First-principles data

With phonons alone in r2SCAN, at 300 K, we obtain for MgAg6Cd [Pmm2] (spin-orbit: if heavy) a phonon-limited electrical resistivity at 300 K (r2SCAN, including any spin-orbit correction) of 3.58 μΩ·cm and an electron mean free path λ at 300 K (r2SCAN, with any SOC correction) of 30.2 nm.